Q: What does GGA-PBEsol give for an Al-for-Ni substitution (site 1 of 4) in Ni2PtFe2 (P4mm, no. 99) (25% Al)?
A: The lattice parameter a is 2.626 Å, the lattice constant c is 17.42 Å, the ⟨dNN⟩ (dopant site, 12-fold coordination) is 2.565 Å and the relative variation of the volume per atom is 1.573 %.

Q: What does LDA give for KICl2 (11-20) (P63/mmc, no. 194) (7.5 Å film)?
A: The E_surf is 0.17 J m⁻².

Task: estimate the r2SCAN+rVV10 result for HgMg3Te4 (I-42m, no. 121) (temperature: 300).
Answer: LTC in the direction of easiest heat flow at 300 K from the phonon Boltzmann equation at the r2SCAN level 1.96 W/m·K, r2SCAN-BTE orientationally averaged lattice thermal conductivity at 300 K in the isotopically pure limit 1.93 W/m·K, r2SCAN+rVV10 four-phonon scattering fraction for heat-carrying modes at 300 K 25 %, mean free path above which phonons carry half of the heat at 300 K (Boltzmann transport, r²SCAN) 59.5 nm, κL along a at 300 K (BTE, r2SCAN) 1.96 W/m·K and lattice thermal conductivity along the b axis at 300 K (BTE, r2SCAN) 1.96 W/m·K

Task: estimate the r²SCAN result for InNi2La2 (P4/mbm, no. 127) (remark: without LO-TO splitting).
Answer: maximum zone-center phonon frequency (no LO-TO splitting) 142 cm-1

Task: estimate the optB88-vdW result for MoHf2 (I4/mmm, no. 139) (remark: doubtful: it includes the strain energy of another functional's geometry).
Answer: heat of formation -0.03 eV per atom

Q: What does r2SCAN+rVV10 give for C7H4OClF (010) (P21/c, no. 14)?
A: The E_surf is 0.19 J m⁻².

Task: estimate the r2SCAN with HSE06 band edges result for H in an interstitial position in Sn2O5S (P-421c, no. 114) (in the growth that favours it most).
Answer: ΔHf (EF = E_VBM + Eg/2) 1.72 eV

Task: estimate the r2SCAN + spin-orbit coupling result for Ba2GaSnAs (P21/m) (remark: The undoped crystal's own electrons and holes change the coefficient by 10 μV/K or more up to 10¹⁹ per cm³ at 300 K, up to 10²⁰ at 600 K and up to 10²⁰ at 900 K, and the second set's often at heavier doping and lower temperature too. Those values hang on the gap, and on giving electrons and holes the same relaxation time. r2SCAN usually makes a gap too narrow. HSE06 gives these bands a gap of 0.22 eV).
Answer: S (undoped, τ ∝ 1/DOS, 300 K) 123 μV K⁻¹, S (undoped, τ ∝ 1/DOS, 600 K) 94 μV K⁻¹ and S (undoped, τ ∝ 1/DOS, 900 K) 76 μV K⁻¹

Q: What does r²SCAN give for BeZn3S4 (P3m1)?
A: The computed lowest direct bandgap is 3.207 eV.

Task: estimate the r2SCAN + spin-orbit coupling result for electrons in Cr2AgYO8 (I-4, no. 82) (remark: The undoped crystal's own electrons and holes change the coefficient by 10 μV/K or more up to 10¹⁸ per cm³ at 900 K, and the second set's often at heavier doping and lower temperature too. Those values hang on the gap, and on giving electrons and holes the same relaxation time. r2SCAN usually makes a gap too narrow. HSE06 gives these bands a gap of 2.37 eV).
Answer: S (600 K, doping 1e+18 cm⁻³) -674 μV K⁻¹, S (600 K, doping 1e+19 cm⁻³) -476 μV K⁻¹, S (600 K, doping 1e+20 cm⁻³) -280 μV K⁻¹ and S (600 K, doping 1e+21 cm⁻³) -101 μV K⁻¹

Task: estimate the r2SCAN+rVV10 with HSE06 band edges result for Se on Cd's site in Cd2SeS (P-4m2) (remark: further charges may be stable).
Answer: 300 K emission peak width (FWHM) for capture of a CBM electron by the +1 charge state 0.41 eV

Q: What does r2SCAN+U give for CoLa8BaSi6O26 (P1, no. 1)?
A: The number of 5p electrons per barium atom in filled states is 5.9, the occupied Ba 5p band center relative to the valence band maximum is -10.07 eV, the number of 5d electrons per lanthanum atom in filled states is 1.1, the occupied La 5d band center relative to the valence band maximum is -2.56 eV, the number of 4f electrons per lanthanum atom in filled states is 0.2 and the occupied La 4f band center relative to the valence band maximum is -1.60 eV.